Simulation summary

compound; space group; method; unit cell volume [Å³]; number of formula units Z
GeN8Si5; #216; DFT-PBEsol; 478.5; 4